At the r²SCAN level, SeSnZn (space group R3m, No. 160) (remark: doubtful: it relaxed to a cell whose proportions differ from the given one's by over 8%) shows a unit cell volume (hexagonal axes) of 303.3 Å³ and a number of formula units Z of 3. According to r²SCAN, Al5CuO9 (space group P321, No. 150) has a cell volume (30 atoms) of 259.8 Å³. At the r²SCAN level, Re2RuB2 (space group P63/mmc) shows a volume of the conventional unit cell (Z = 2) of 111.0 Å³. According to r²SCAN, HfIn3Mg6Zr2 (space group C2/m, No. 12) has a cell volume of 510.7 Å³, a number of formula units Z of 2 and a volume per atom of 21.28 Å³. According to AM05, Heusler Pd2TiSn (space group Fm-3m) has a unit cell volume of 258.7 Å³, a number of atoms in the cell of 16 and a volume per atom of 16.17 Å³. At the r²SCAN level, Al4TiV (space group I41md, No. 109) shows a unit cell volume of 360.5 Å³, a number of atoms in the cell of 24 and a volume per atom of 15.02 Å³. According to r²SCAN, IrMoV6 (space group Amm2, No. 38) has a unit cell volume of 215.8 Å³ and a number of atoms in the cell of 16. According to MACE-MPA-0+D3(BJ) (machine-learned potential), CdMgSTe (space group Cm, No. 8) has a volume of the conventional unit cell of 458.4 Å³ and a number of formula units Z of 4. At the r²SCAN level, BaN9PSi5 (space group P1, No. 1) shows a unit-cell volume (Z = 1) of 187.5 Å³ and a volume per atom of 11.72 Å³. According to GFN1-xTB (tight binding), IrRu7 (space group P-6m2, No. 187) has a volume of the conventional unit cell of 113.6 Å³ and a number of atoms in the cell of 8. According to BLYP, CsO6RbSb2 (space group Fm-3m, No. 225) has a volume of the unit cell of 605.9 Å³ and a number of formula units Z of 4. At the PET-OMat-S (machine-learned potential) level, Au6Mg2Pd (space group C2/m, No. 12) shows a volume of the conventional unit cell of 314.1 Å³, a number of formula units Z of 2 and a volume per atom of 17.45 Å³.